Computed values

[r2SCAN+rVV10] C10H12AgN5O3 in C2/c: N 2p electron count per atom (filled states) = 3.5, VBM-referenced center of mass of the occupied N 2p partial DOS = -5.73 eV, H 1s electron count per atom (filled states) = 0.6, VBM-referenced center of mass of the occupied H 1s partial DOS = -6.86 eV
[DFT (r2SCAN)] K4Mg3H10 in I4/mmm: K 3p electron count per atom (filled states) = 6.0, VBM-referenced center of mass of the occupied K 3p partial DOS = -12.87 eV, H 1s electron count per atom (filled states) = 1.6, VBM-referenced center of mass of the occupied H 1s partial DOS = -1.66 eV
[r2SCAN+rVV10] C6H18Cl4P2W in P21/c: W 5d electron count per atom (filled states) = 4.5, C 2p electron count per atom (filled states) = 3.6, VBM-referenced center of mass of the occupied C 2p partial DOS = -5.36 eV, P 3p electron count per atom (filled states) = 2.9, H 1s electron count per atom (filled states) = 0.6, VBM-referenced center of mass of the occupied H 1s partial DOS = -5.51 eV
[DFT (r2SCAN)] Ti6Co2Pt in Immm: Ti 3d electron count per atom (filled states) = 2.9, centre of gravity of the occupied Ti 3d states with respect to the Fermi energy = -1.72 eV, Co 3d electron count per atom (filled states) = 7.9, centre of gravity of the occupied Co 3d states with respect to the Fermi energy = -2.32 eV, Pt 5d electron count per atom (filled states) = 8.8, centre of gravity of the occupied Pt 5d states with respect to the Fermi energy = -4.48 eV